First-principles data

NaLi₂Nb₃Rh₃In₃ in No. 44 | r²SCAN+SOC | mixing energy relative to LiNbRhIn and NaNbRhIn in the F4̄3m structure: 5.694 meV/atom